Simulation summary

Task: estimate the r2SCAN with HSE06 band edges result for the point defect W(Ta) in Sr₂CoTaO₆ (space group #225) (remark: further charges may be stable).
Answer: (+/0) defect level above the top of the valence band 3.30 eV and (+/0) defect level below the bottom of the conduction band 0.68 eV

Task: estimate the r2SCAN with HSE06 band edges result for the point defect Va(N) in Y₂ScN₃ (space group #71) (site 4j at 0.5 0 0.16, in the growth that favours it most) (remark: further charges may be stable; By its imaginary polar vibration the perfect crystal would distort at 0 K, and these numbers are for the undistorted form; Its formation energy is below zero at every Fermi level, so either the crystal takes up this defect in bulk, or a competing phase that would limit it isn't listed).
Answer: formation energy at the VBM for charge state +3 -3.07 eV and formation energy at the VBM for charge state +2 -2.80 eV

Q: What does r2SCAN+D3(BJ) give for C₁₂H₁₂S₄ (space group #14)?
A: The hole effective mass (harmonic mean over directions) is 0.858 m_0.

Task: estimate the r2SCAN+rVV10 with HSE06 band edges result for β-Mo₂N(001) on cubic BeS(100) (remark: this method failed a lab check: a barrier's change between two metals on one substrate).
Answer: electron Schottky barrier 1.66 eV and hole Schottky barrier 2.41 eV

Task: estimate the r2SCAN+U result for LiV(HPO₄)(PO₄) (space group #4).
Answer: effective mass of electrons 4.10 m_0

Q: What does r2SCAN+rVV10 give for AgAlSiTe4 (space group I-4) (at 300 K)?
A: The κ_L is 2.5 W/(m K), the monoisotopic lattice thermal conductivity is 2.6 W/(m K), the lattice thermal conductivity of a polycrystal with 100 nm grains is 1.4 W/(m K), the phononic thermal diffusivity is 2.0 mm²/s, the volumetric heat capacity at constant volume is 1.28 MJ/(m³ K) and the heat-capacity-weighted anharmonic linewidth (% of frequency) is 1.3.

Task: estimate the r2SCAN result for ReCuAl₂ (space group #123).
Answer: net magnetization 0.00 μB/atom

Task: estimate the r2SCAN result for Zr6C3O2 (space group C2/m).
Answer: ΔH_f -1.69 eV per atom

Task: estimate the PBEsol result for 2H-SiC (+3.6% shear strain between [11-20] and [1-100]).
Answer: lowest q = 0 optical phonon frequency ν_opt (minus sign if imaginary) 250.4 cm⁻¹

Task: estimate the r2SCAN+rVV10 result for hexagonal MoTe₂(0001) covered by fluorite-type NiSi₂(110) (remark: this method failed a lab check: work of separation).
Answer: separation work 0.42 J m-2

Q: What does r2SCAN give for CaAuZnAl2 (space group Imm2)?
A: The unscreened plasma frequency is 6.27 eV, the r.m.s. Fermi speed is 8.81 ×10⁵ m/s, the interconnect figure of merit ρλ is 11.3 ×10⁻¹⁶ Ω m², the lowest Drude plasma frequency is 5.84 eV, the ω_p,max is 6.54 eV and the electrical resistivity times electron mean free path (ρ·λ) for transport along the best axis is 10.5 ×10⁻¹⁶ Ω m².

Q: What does r2SCAN give for GeV₄Se₈(001) (space group #119) (4 Se termination above 2 V)?
A: The out-of-plane displacement of outer selenium atoms (positive away from the slab centre) is 0.05 angstrom.

Task: estimate the r2SCAN with HSE06 band edges result for the point defect Va(N) in Ca₄TiN₄ (space group #2) (site 2i at 0.03 0.29 0.89) (remark: further charges may be stable).
Answer: (3+/+) defect level above the top of the valence band 0.90 eV, (3+/+) defect level below the bottom of the conduction band 1.58 eV, (+/0) defect level above the top of the valence band 2.30 eV and (+/0) defect level below the bottom of the conduction band 0.18 eV

Task: estimate the r2SCAN+rVV10 result for Bi2S6O21 (space group P-1).
Answer: compression modulus 37 GPa

Task: estimate the r2SCAN result for BaInSi (space group #74).
Answer: CIE L* 70, color coordinate a* 0.00, b* (CIELAB color) -1 and chroma in the CIE L*a*b* colour space 1

Task: estimate the M08-SO result for Cu₂CdSiSe₄ (space group #31).
Answer: calculated electronic band gap 3.71 eV